First-principles data

Crystal; Space group; System; Method; Remark; Result
AlScN2; Pmc2_1; point defect Mg_Sc, at the chemical potential limit most favorable to the defect; r²SCAN with HSE06 band edges; further charges may be stable; "E_form at the VBM (q = +1) 1.88 eV; E_form at the VBM (q = 0) 1.17 eV; E_form at the VBM (q = -1) 1.78 eV"
NiCa4O6; R-3c; point defect Ca_i, at the chemical potentials of the host's decomposition phases; r²SCAN with HSE06 band edges; further charges may be stable; "E_form at the VBM (q = +2) 2.17 eV; E_form at the VBM (q = +1) 4.05 eV"
lithiowodginite (Ta3LiO8); -; point defect V_O, at (0.15, 0.05, 0.06), Wyckoff 8f, defect E_form minimized over allowed chemical potentials; r²SCAN with HSE06 band edges; further charges may be stable; "E_form at the VBM (q = +2) -5.83 eV; E_form at the VBM (q = +1) -2.08 eV; E_form at the VBM (q = 0) 1.87 eV"
GaScSr2S5; Cmc2_1; point defect N_S, 4a site at x = 0, y = 0.05, z = 0.64, growth conditions giving the lowest defect formation energy; r²SCAN with HSE06 band edges; -; "E_form at the VBM (q = +1) 2.91 eV; E_form at the VBM (q = 0) 2.73 eV; E_form at the VBM (q = -1) 3.64 eV"
cuprite-type Ag2O; -; point defect Eu_Ag, at the chemical potentials of the host's decomposition phases; r²SCAN with HSE06 band edges; further charges may be stable; "E_form at the VBM (q = +2) 1.10 eV; E_form at the VBM (q = +1) 1.28 eV; E_form at the VBM (q = 0) 2.40 eV"
Al2CuAgTe4; I-42m; point defect V_Ag, at the chemical potential limit most favorable to the defect; r²SCAN+rVV10 with HSE06 band edges; -; "E_form at the VBM (q = 0) 0.41 eV; E_form at the VBM (q = -1) 0.48 eV"
chalcopyrite GaInP2; I-42d; point defect P_i, at the chemical potential limit most favorable to the defect; r²SCAN with HSE06 band edges; -; "E_form at the VBM (q = +1) 2.23 eV; E_form at the VBM (q = 0) 3.22 eV; E_form at the VBM (q = -1) 4.51 eV"
chalcopyrite SnZnP2; -; point defect H_i, at the chemical potential limit most favorable to the defect; r²SCAN with HSE06 band edges; -; "E_form at the VBM (q = +1) 0.76 eV; E_form at the VBM (q = 0) 2.27 eV; E_form at the VBM (q = -1) 3.03 eV"
chalcopyrite SnBeAs2; -; point defect Li_Be, at the chemical potential limit most favorable to the defect; r²SCAN with HSE06 band edges; -; "E_form at the VBM (q = 0) 1.07 eV; E_form at the VBM (q = -1) 1.10 eV"
rock-salt MgSe; -; point defect Al_Mg, at the chemical potential limit most favorable to the defect; r²SCAN with HSE06 band edges; -; "E_form at the VBM (q = +1) -1.14 eV; E_form at the VBM (q = 0) 1.34 eV; E_form at the VBM (q = -1) 4.08 eV"
β-B2O3; -; point defect H_i, at the chemical potential limit most favorable to the defect; r²SCAN with HSE06 band edges; -; "E_form at the VBM (q = +1) -2.48 eV; E_form at the VBM (q = -1) 8.12 eV"
B3 BeTe; -; point defect V_Te, at the chemical potential limit most favorable to the defect; r²SCAN with HSE06 band edges; further charges may be stable; "E_form at the VBM (q = +2) 1.29 eV; E_form at the VBM (q = +1) 2.42 eV; E_form at the VBM (q = 0) 3.84 eV; E_form at the VBM (q = -1) 6.00 eV; E_form at the VBM (q = -2) 8.02 eV"